According to r²SCAN+U, La₃Mn₄O₁₂Sr (Im-3m, No. 229) has a mean Sr Bader volume of 15.7 Å³, a mean La Bader volume of 17.5 Å³, a mean Mn Bader volume of 6.9 Å³ and a mean O Bader volume of 11.6 Å³.
According to HSE06, AcNaO₈S₂ (P-1, No. 2) has a calculated bandgap energy of 7.80 eV.
According to PBEsol, La₂O₆ScY (P2₁/c, No. 14) has a calculated direct band gap of 4.232 eV.
According to r²SCAN with HSE06 band edges, a W/CdTe(110) stack (remark: this method failed a lab check: a barrier's change between two contacts on one III–V crystal; this method failed a lab check: a barrier's change between two nitrides or other such compounds on Si or Ge) has a Schottky barrier to the conduction band of -0.24 eV and a Schottky barrier to the valence band of 1.48 eV. Experiment gives W on CdTe a Schottky barrier for holes of 1.05 eV.
According to r²SCAN+rVV10, Ac₂CeRb₃Te₆ (C2/m, No. 12) has a formation energy of -1.73 eV per atom.
According to r²SCAN+rVV10, Rb₂Se₆Tc₃ (C2/c, No. 15) has a mean Rb Bader volume of 26.6 Å³, a mean Tc Bader volume of 13.6 Å³ and a mean Se Bader volume of 30.2 Å³.
According to r²SCAN+rVV10 with HSE06 band edges, CaO₂H₂(0001) grown on Cu₂ZnSiS₄(010) has a VBO (film − the substrate) of -0.426 eV and a CBO (film − the substrate) of 3.02 eV.
At the r²SCAN with HSE06 band edges level, antisite Si on the Ga sublattice in Ga₂SSi (I-42d, No. 122) (in the growth environment that most promotes this defect) shows a formation energy with the Fermi level at midgap of 0.98 eV.